Co4Ni3Ga (I4/mmm); DFT (PBEsol) (remark: another spin order may be lower); net moment 7.18 μB/formula unit
GeFe2O4 (I-42m); DFT (PBE) (remark: not the ground state); net moment 8.00 μB/formula unit
β-Bi2O3; r2SCAN+rVV10; net moment 0.00 μB/formula unit
Ra2MnCl6 (P21/c); r2SCAN+U+rVV10; net moment 0.00 μB/formula unit
BeAlPTe (R3m); HSE06+D3; net moment 0.00 μB/formula unit
RuTaO4 (I4_1md); DFT (r2SCAN) (remark: the magnetic order is undecided); net moment 1.00 μB/formula unit
Sr3AgMg8(PO4)8 (P-1); PBE0 (remark: the magnetic order is undecided); net moment 1.00 μB/formula unit
YAlCl6 (Cc); r2SCAN+rVV10; net moment 0.00 μB/formula unit
Tl3AcNp2Te6 (C2/m); r2SCAN+rVV10; net moment 8.00 μB/formula unit
TaVGa (Cmcm); DFT (r2SCAN); net moment 0.00 μB/formula unit
FeZn4O5 (P1); DFT (r2SCAN) (remark: another spin order may be lower); net moment 4.14 μB/formula unit
Ni2GaSi3 (Pn-3m); DFT (r2SCAN); net moment 0.00 μB/formula unit